DFT results

Q: What does PBEsol+DMFT at 600 K with a fixed double counting give for NiCoGe [P6₃/mmc] (double counting: fixed, kelvin: 600)?
A: The DMFT magnetic-ion character of the band-edge states (lesser of the two edge values, 0 if there is no gap or a broad band defines it) is 0.0 %.

Task: estimate the PBEsol+DMFT at 600 K with a fixed double counting result for GaCr₅Ge₂ [I4/mcm] (double counting: fixed, kelvin: 600).
Answer: DMFT magnetic-ion character of the band-edge states (lesser of the two edge values, 0 if there is no gap or a broad band defines it) 0.0 %

Q: What does PBEsol+DMFT at 600 K with a fixed double counting give for Mo2Cr3Si [P63/mmc] (double counting: fixed, kelvin: 600)?
A: The DMFT magnetic-ion character of the band-edge states (lesser of the two edge values, 0 if there is no gap or a broad band defines it) is 0.0 %.

Task: estimate the PBEsol+DMFT at 600 K with a fixed double counting result for SnFe₂CrGe₂ [Amm2] (double counting: fixed, kelvin: 600).
Answer: DMFT magnetic-ion character of the band-edge states (lesser of the two edge values, 0 if there is no gap or a broad band defines it) 0.0 %

Task: estimate the PBEsol+DMFT at 600 K with U = 6 eV and a fixed double counting result for NiAs-type TiSb (u: 6.0, double counting: fixed, kelvin: 600).
Answer: DMFT magnetic-ion character of the band-edge states (lesser of the two edge values, 0 if there is no gap or a broad band defines it) 0.0 %

Q: What does PBEsol+DMFT at 600 K with a fixed double counting give for MgMnNiGa [F-43m] (double counting: fixed, kelvin: 600)?
A: The DMFT magnetic-ion character of the band-edge states (lesser of the two edge values, 0 if there is no gap or a broad band defines it) is 0.0 %.

Task: estimate the PBEsol+DMFT at 600 K with a fixed double counting result for B2 ZnMn [Pm-3m] (double counting: fixed, kelvin: 600).
Answer: DMFT magnetic-ion character of the band-edge states (lesser of the two edge values, 0 if there is no gap or a broad band defines it) 0.0 % and DMFT average long-lived local moment per Mn atom 3.2 μ_B

Task: estimate the PBEsol+DMFT at 600 K result for Mn₄Y₂O₇ [C2/m] (double counting: following, kelvin: 600).
Answer: DMFT magnetic-ion character of the band-edge states (lesser of the two edge values, 0 if there is no gap or a broad band defines it) 0.0 % and DMFT average long-lived local moment per Mn atom 4.8 μ_B

Q: What does PBEsol+DMFT at 600 K with a fixed double counting give for FeCoS₄ [P2₁/c] (double counting: fixed, kelvin: 600)?
A: The DMFT magnetic-ion character of the band-edge states (lesser of the two edge values, 0 if there is no gap or a broad band defines it) is 0.0 %.

Task: estimate the PBEsol+DMFT at 600 K with a fixed double counting result for Zn₂Pt₅Ni₃ [Cmmm] (double counting: fixed, kelvin: 600).
Answer: DMFT magnetic-ion character of the band-edge states (lesser of the two edge values, 0 if there is no gap or a broad band defines it) 0.0 %

Task: estimate the PBEsol+DMFT at 600 K with a fixed double counting result for antiperovskite PdCo₃N (double counting: fixed, kelvin: 600).
Answer: DMFT magnetic-ion character of the band-edge states (lesser of the two edge values, 0 if there is no gap or a broad band defines it) 0.0 %

Q: What does PBEsol+DMFT at 600 K with a fixed double counting give for Sn₂PtMn₅ [P4/mmm] (double counting: fixed, kelvin: 600)?
A: The DMFT magnetic-ion character of the band-edge states (lesser of the two edge values, 0 if there is no gap or a broad band defines it) is 0.0 %.

Task: estimate the PBEsol+DMFT at 600 K result for orthorhombic perovskite VCaO₃ (double counting: following, kelvin: 600).
Answer: DMFT magnetic-ion character of the band-edge states (lesser of the two edge values, 0 if there is no gap or a broad band defines it) 0.0 %

Q: What does PBEsol+DMFT at 600 K with a fixed double counting give for CuCo₄Y [P-6m2] (double counting: fixed, kelvin: 600)?
A: The DMFT magnetic-ion character of the band-edge states (lesser of the two edge values, 0 if there is no gap or a broad band defines it) is 0.0 %.

Task: estimate the PBEsol+DMFT at 600 K result for BaMnON [P4/nmm] (double counting: following, kelvin: 600).
Answer: DMFT magnetic-ion character of the band-edge states (lesser of the two edge values, 0 if there is no gap or a broad band defines it) 60 %

Task: estimate the PBEsol+DMFT at 600 K with U = 4.8 eV result for Rb3V2Br9 [P63/mmc] (u: 4.8, double counting: following, kelvin: 600).
Answer: DMFT magnetic-ion character of the band-edge states (lesser of the two edge values, 0 if there is no gap or a broad band defines it) 79 %

Task: estimate the PBEsol+DMFT at 600 K with a fixed double counting result for cubic Laves phase Fe₂Sc (double counting: fixed, kelvin: 600).
Answer: DMFT magnetic-ion character of the band-edge states (lesser of the two edge values, 0 if there is no gap or a broad band defines it) 0.0 %

Task: estimate the PBEsol+DMFT at 600 K with a fixed double counting result for Ni₂LaAsN [Cmcm].
Answer: DMFT magnetic-ion character of the band-edge states (lesser of the two edge values, 0 if there is no gap or a broad band defines it) 0.0 %

Q: What does PBEsol+DMFT at 600 K with a fixed double counting give for Li5Co3As4 [P-42m] (double counting: fixed, kelvin: 600)?
A: The DMFT magnetic-ion character of the band-edge states (lesser of the two edge values, 0 if there is no gap or a broad band defines it) is 0.0 %.

Task: estimate the PBEsol+DMFT at 600 K with a fixed double counting result for Ni₂CsTe₂ [I4/mmm] (double counting: fixed, kelvin: 600).
Answer: DMFT magnetic-ion character of the band-edge states (lesser of the two edge values, 0 if there is no gap or a broad band defines it) 0.0 %

Task: estimate the PBEsol+DMFT at 600 K with J = 0.2 eV result for Cs3Ru2O8 [R-3m] (j: 0.2, double counting: following, kelvin: 600).
Answer: DMFT magnetic-ion character of the band-edge states (lesser of the two edge values, 0 if there is no gap or a broad band defines it) 0.0 %

Task: estimate the PBEsol+DMFT at 600 K result for CoSrO₂ [Cmcm] (double counting: following, kelvin: 600).
Answer: DMFT magnetic-ion character of the band-edge states (lesser of the two edge values, 0 if there is no gap or a broad band defines it) 0.0 % and DMFT average long-lived local moment per Co atom 2.8 μ_B

Q: What does PBEsol+DMFT at 600 K with a fixed double counting give for MnAcGe [P4/nmm] (double counting: fixed, kelvin: 600)?
A: The DMFT magnetic-ion character of the band-edge states (lesser of the two edge values, 0 if there is no gap or a broad band defines it) is 0.0 %.

Q: What does PBEsol+DMFT at 600 K with a fixed double counting give for VSb₂ [Pnnm] (double counting: fixed, kelvin: 600)?
A: The DMFT magnetic-ion character of the band-edge states (lesser of the two edge values, 0 if there is no gap or a broad band defines it) is 0.0 %.

Q: What does PBEsol+DMFT at 600 K give for MnLaO₃ [R-3c] (double counting: following, kelvin: 600)?
A: The DMFT magnetic-ion character of the band-edge states (lesser of the two edge values, 0 if there is no gap or a broad band defines it) is 0.0 %.

Q: What does PBEsol+DMFT at 600 K with J = 0.41 eV and a fixed double counting give for PdFeP [Pnma] (j: 0.41, double counting: fixed, kelvin: 600)?
A: The DMFT magnetic-ion character of the band-edge states (lesser of the two edge values, 0 if there is no gap or a broad band defines it) is 0.0 %.

Q: What does PBEsol+DMFT at 600 K give for Mn₂Rb₃O₈ [R-3m] (double counting: following, kelvin: 600)?
A: The DMFT magnetic-ion character of the band-edge states (lesser of the two edge values, 0 if there is no gap or a broad band defines it) is 0.0 %.

Q: What does PBEsol+DMFT at 600 K give for AuNiF₆ [R-3] (double counting: following, kelvin: 600)?
A: The DMFT magnetic-ion character of the band-edge states (lesser of the two edge values, 0 if there is no gap or a broad band defines it) is 0.0 %.

Task: estimate the PBEsol+DMFT at 600 K with a fixed double counting result for Mn₄Sr₂GeP₃ [P4/mmm] (double counting: fixed, kelvin: 600).
Answer: DMFT magnetic-ion character of the band-edge states (lesser of the two edge values, 0 if there is no gap or a broad band defines it) 0.0 %

Q: What does PBEsol+DMFT at 600 K with a fixed double counting give for TiMnGe [P-62m] (double counting: fixed, kelvin: 600)?
A: The DMFT magnetic-ion character of the band-edge states (lesser of the two edge values, 0 if there is no gap or a broad band defines it) is 0.0 % and the DMFT average long-lived local moment per Mn atom is 2.1 μ_B.

Q: What does PBEsol+DMFT at 1200 K with a fixed double counting give for Fe7Sn [Im-3m] (double counting: fixed, kelvin: 1200)?
A: The DMFT magnetic-ion character of the band-edge states (lesser of the two edge values, 0 if there is no gap or a broad band defines it) is 0.0 %.

Task: estimate the PBEsol+DMFT at 600 K result for NaCl-type MnN (double counting: following, kelvin: 600).
Answer: DMFT magnetic-ion character of the band-edge states (lesser of the two edge values, 0 if there is no gap or a broad band defines it) 0.0 %